DFT results

formula & symmetry & system & theory & remark & result & observed \\
\hline
(100)-oriented Cr$_{3}$Mo$_{4}$ surface & No. 139 & 4.5 Å thick layer & LDA & - & work function 4.3 eV & - \\
FeBi2F8 & C2/m & (010) surface, 3.7 Å film & r2SCAN+rVV10 & doubtful: it includes the strain energy of another functional's geometry & surface energy 0.5 J/m2 & - \\
Ca3DySb3 & Cc & - & r2SCAN+rVV10 & - & formation energy -1.3 eV/atom & - \\
C$_{20}$H$_{20}$AsF$_{6}$O$_{4}$S$_{12}$ & No. 2 & - & r2SCAN+rVV10 & - & electrons per atom (filled shells, C 2p) 2.5; band centre from the Fermi level (filled shells, C 2p) -6.65 eV; electrons per atom (filled shells, H 1s) 0.6; band centre from the Fermi level (filled shells, H 1s) -6.80 eV; electrons per atom (filled shells, As 4s) 0.6; band centre from the Fermi level (filled shells, As 4s) -12.78 eV & - \\
FeY$_{4}$Zn$_{3}$ & No. 123 & neutral Zn on the Fe site (Zn$_{Fe}$), 32-atom simulation cell, with respect to the elemental phases & r2SCAN & doubtful: the run may have ended in a false, metastable or unconverged electronic or spin state & formation energy -1.6 eV & - \\
PbF2 & Fm-3m & - & LAK & - & formation energy -2.8 eV/atom & formation enthalpy = -675.99 kJ/mol (β, 298.15 K) \\
AgTe$_{2}$Y & No. 113 & vacant Y site (Va$_{Y}$), growth conditions most conducive to defect formation & r2SCAN+rVV10 with HSE06 band edges & - & formation energy with Fermi level at valence band top (charge +1) 2.04 eV; formation energy with Fermi level at valence band top (charge -2) 2.59 eV; formation energy with Fermi level at valence band top (charge -3) 2.79 eV & - \\
YAg2Ge2 & I4/mmm & - & r2SCAN & - & width of hyperbolic range 0.00 eV; mean interband ε2 from 800 to 2500 nm 32 & - \\